Computed values

When BiTeS in C2/m is calculated with DFT-PBEsol (remark: without LO-TO splitting), the ω_max(Γ) is 187 1/cm.
We ran r2SCAN+SOC on electrons in Ba2YInTe5 in Cmc21 (remark: The undoped crystal's own electrons and holes change the coefficient by 10 μV/K or more up to 10¹⁸ per cm³ at 900 K, and the second set's often at heavier doping and lower temperature too. Those values hang on the gap, and on giving electrons and holes the same relaxation time. r2SCAN usually makes a gap too narrow. HSE06 gives these bands a gap of 1.14 eV) and found that its maximum power factor divided by relaxation time at 300 K is 3.7 ×10¹⁰ W/(m K² s), its maximum power factor divided by relaxation time at 600 K is 9.7 ×10¹⁰ W/(m K² s) and its maximum power factor divided by relaxation time at 900 K is 16 ×10¹⁰ W/(m K² s).
When Ag2HgSnTeSe3 in Cm is calculated with hybrid DFT (HSE06), the calculated minimum direct band gap is 0.260 eV.
We ran DFT (r2SCAN) on TaVPd14 in P4/mmm and found that its nearest-neighbour spacing d(Pd–Pd) is 2.71 Å, its distance between the nearest vanadium and palladium atoms is 2.71 Å and its distance between the nearest tantalum and palladium atoms is 2.72 Å.
When K4Sr2SiP4 in Cc is calculated with r2SCAN+rVV10, the mean K Bader volume is 23.0 Å³, the mean Sr Bader volume is 20.9 Å³, the mean Si Bader volume is 10.4 Å³ and the mean P Bader volume is 40.9 Å³.
When Ti2AlN(0001) [P63/mmc] grown on La2SiO5(010) [P21/c] is calculated with r2SCAN+rVV10 (remark: this method failed a lab check: work of separation), the separation work is 1.49 J/m^2.
We ran r2SCAN+U on KMnPO4 (potassium manganese phosphate) in P-1 and found that its atomic volume is 15.0 Å^3/atom.
We ran r2SCAN+rVV10 on CsNa2TeCl in Cmcm and found that its ΔH_f is -1.59 eV/atom.
We ran r2SCAN+rVV10 on KAl2Br7 in P21/c and found that its number of 3p electrons per potassium atom in filled states is 6.0, its occupied K 3p band centre relative to the VBM is -11.93 eV, its number of 3p electrons per aluminum atom in filled states is 1.5, its number of 4p electrons per bromine atom in filled states is 5.4 and its occupied Br 4p band centre relative to the VBM is -1.41 eV.
We ran DFT (r2SCAN) on Sc2Ti2GeSi in P4mm and found that its crystallographic density D_x is 4.31 g/cm³.
We ran DFT (r2SCAN) on AgZn2GaSe4 in I-42m and found that its phononic thermal conductivity κ_ph parallel to the crystallographic a axis at 300 K from the BTE at the r2SCAN level is 3.00 W/(m·K), its lattice thermal conductivity along the b axis at 300 K (BTE, r2SCAN) is 3.00 W/(m·K), its lattice thermal conductivity along [001] at 300 K obtained by solving the BTE with r2SCAN force constants is 2.80 W/(m·K), its mean free path above which phonons carry half of the heat at 300 K (Boltzmann transport, r²SCAN) is 51.8 nm, its direction-averaged phonon thermal conductivity of the isotopically pure crystal at 300 K from the Boltzmann transport equation with r2SCAN is 2.96 W/(m·K) and its four-phonon contribution to the total scattering rate of heat-carrying phonons at 300 K (BTE, r2SCAN) is 22.9 %.
When GeV3O9 in Cc is calculated with HSE06, on the structure from r2SCAN+U, the high-frequency relative permittivity is 4.14.